Simulation summary

Crystal & Space group & Functional & Result \\
\hline
PdAg6Au & P-6m2 & r²SCAN & volume of the conventional unit cell 135.8 Å³; number of formula units Z 1 \\
Zn$_2$Hg$_2$PbSe$_5$ & R3m, No. 160 & r2SCAN+rVV10 & volume of the conventional unit cell (hexagonal axes, 30 atoms) 829.9 Å³ \\
Co$_6$ScSi$_6$ & P6/mmm, No. 191 & r²SCAN & volume of the conventional unit cell 151.8 Å³; number of formula units Z 1 \\
cubic magnesium stannide & - & r²SCAN & conventional cell volume 307.5 Å³; number of formula units Z 4 \\
TcTl$_2$Cl$_6$ & P-3m1, No. 164 & r2SCAN+rVV10 & unit cell volume 229.7 Å³; number of formula units Z 1 \\
MnLi$_2$Cl$_4$ & Cmmm, No. 65 & r2SCAN+rVV10 & cell volume V (14 atoms) 269.4 Å³; volume per atom 19.24 Å³ \\
MoSnO$_3$ & P-1, No. 2 & r2SCAN+rVV10 & unit-cell volume 447.3 Å³; number of formula units Z 6; volume per atom 14.91 Å³ \\
PtZrHf$_2$S$_8$ & C2/m, No. 12 & HSE06 & unit cell volume 536.3 Å³; number of atoms in the cell 24 \\
Ga$_2$TeSe & R3m, No. 160 & PBE+D3(BJ) & unit cell volume (hexagonal axes) 327.2 Å³; number of formula units Z 3 \\
Al$_2$Hf$_5$N$_3$ & R-3m, No. 166 & N12 & cell volume (hexagonal axes) 433.9 Å³; number of formula units Z 3; volume per atom 14.46 Å³ \\
NbV2Mo & C2 & SOGGA & volume of the unit cell (Z = 2) 116.8 Å³; volume per atom 14.60 Å³ \\
In3TaO7 & P-1 & r²SCAN & volume of the conventional unit cell (22 atoms) 271.5 Å³ \\
Cu$_3$CdO$_4$ & P3m1, No. 156 & PET-OMat-S (machine-learned potential) & unit cell volume 102.5 Å³; number of formula units Z 1; volume per atom 12.81 Å³ \\
CdRbKFCl$_3$ & Imm2, No. 44 & r2SCAN+D3(BJ) & unit cell volume (14 atoms) 367.5 Å³ \\
LiSc4Ir2 & R-3m & HSE03 & cell volume (hexagonal axes, Z = 3) 401.4 Å³ \\
Al$_9$Nb$_2$Ta & Immm, No. 71 & PBEsol & unit cell volume (24 atoms) 376.0 Å³; volume per atom 15.67 Å³ \\
AlIr$_6$Mg$_5$ & Immm, No. 71 & r²SCAN & unit cell volume 347.6 Å³; number of atoms in the cell 24 \\
BiSbTe & P3m1, No. 156 & HSEsol & cell volume (Z = 3) 292.0 Å³; volume per atom 32.44 Å³ \\
TbCrB4 & Cmmm & PBE & volume of the conventional unit cell (Z = 4) 236.4 Å³ \\
Tl2PtI6 & P21/c & r2SCAN+rVV10 & conventional cell volume (Z = 2) 648.0 Å³ \\
Ga$_2$Zn$_2$Li$_2$AsP$_3$ & P-4m2, No. 115 & HSE06 & conventional cell volume 180.9 Å³; number of atoms in the cell 10 \\
B2 MgAg & Pm-3m & WC & conventional cell volume 35.67 Å³; number of atoms in the cell 2 \\
Al$_4$NiSi & P4/mmm, No. 123 & LAK & unit cell volume 98.19 Å³; number of formula units Z 1; volume per atom 16.37 Å³ \\
GaPd$_2$Y & Fm-3m, No. 225 & HISS & unit cell volume 286.2 Å³; number of formula units Z 4 \\